Computed values

PbSnMg2Se4 (No. 160) by r2SCAN => volume of the unit cell (hexagonal axes, 24 atoms) 586.7 Å³
FeCo2Pb (Fm-3m) by SevenNet-0 (machine-learned potential) => conventional cell volume (16 atoms) 224.5 Å³